DFT results

crystal, symmetry, functional, result
manganese titanium oxide (MnTi2O4), Imm2, PET-OMat-S (machine-learned potential), cell volume 325.3 Å³; number of formula units Z 4
ordered CdSiAs0.5P1.5, C2, DFT (r2SCAN), unit cell volume 349.3 Å³; number of atoms in the cell 16; volume per atom 21.83 Å³
sodium calcium tantalum oxide (Na2Ca2Ta3O10), I4/mmm, DFT (r2SCAN), unit cell volume (Z = 2) 443.4 Å³
HfFe4Ir, F-43m, DFT (r2SCAN), unit cell volume 323.3 Å³; number of atoms in the cell 24
barium zinc gallium silicide (BaZnGa2Si), I-4m2, DFT-LDA, unit cell volume 203.7 Å³; number of atoms in the cell 10
Mg3As2, Ia-3, r²SCAN+rVV10, unit cell volume (Z = 16) 1875 Å³
potassium copper sulfide (KCu3S2), R-3m, DFT (PBEsol), conventional cell volume (hexagonal axes) 318.2 Å³; number of formula units Z 3
scandium sodium fluoride (ScNaF4), P4/mmm, DFT (PBEsol), unit cell volume 69.13 Å³; number of atoms in the cell 6
rubidium potassium silver arsenide (Rb2KAg3As2), R-3m, r²SCAN+rVV10, unit cell volume (hexagonal axes) 689.3 Å³; number of atoms in the cell 24
ordered Cd0.8Hg0.2Se, Imm2, Stillinger-Weber (force field), conventional cell volume (20 atoms) 555.5 Å³; volume per atom 27.77 Å³
C6H7NO3, P21/m, r²SCAN+rVV10, cell volume (34 atoms) 302.3 Å³; volume per atom 8.890 Å³
LiH4WNS4, I-4, rVV10, unit cell volume 372.7 Å³; number of formula units Z 2; volume per atom 16.94 Å³
AuSi2, Pbca, DFT (PBEsol), cell volume V 411.0 Å³; number of atoms in the cell 24
Y3Pd2Au3, P-62m, DFT (r2SCAN), unit cell volume (Z = 1) 170.0 Å³
ordered Mg0.5Zn0.5O, Pna21, DFT (r2SCAN), volume of the unit cell (16 atoms) 189.0 Å³; volume per atom 11.81 Å³
Ge3Si, P3m1, DFT (r2SCAN), unit-cell volume 176.0 Å³; number of formula units Z 2
Ni2In-type Mg2Sn, P63/mmc, TM, volume of the unit cell (Z = 2) 137.1 Å³
HfZr2Rh, P4/mmm, SevenNet-0 (machine-learned potential), unit cell volume 81.63 Å³; number of formula units Z 1
ScAu4In, Cmmm, PET-OMat-S (machine-learned potential), unit cell volume 227.4 Å³; number of formula units Z 2; volume per atom 18.95 Å³
Lu4SiGe3O14, R-3m, DFT (PBEsol), unit cell volume (hexagonal axes) 693.0 Å³; number of formula units Z 3; volume per atom 10.50 Å³
Au8SeF6, R-3, r²SCAN+D3(BJ)-ATM, "conventional cell volume (hexagonal axes, Z = 3) 708.9 Å³"
Cs2HgGeCl6, Amm2, DFT (PBEsol), volume of the unit cell 586.9 Å³; number of formula units Z 2; volume per atom 29.34 Å³
ordered CdSe0.6Te0.4, R3m, Hartree-Fock+SOC, "cell volume V (hexagonal axes, 30 atoms) 1021 Å³; volume per atom 34.03 Å³"
potassium niobium tungsten oxide (KNbWO6), Cm, DFT (r2SCAN), cell volume (Z = 2) 253.3 Å³; volume per atom 14.07 Å³